RPA@r2SCAN predicts that Hf2TeSH2Br2 [Pm, No. 6] has an energy of mixing from HfSHBr and HfTeHBr in the R3m structure of 9.520 meV/atom.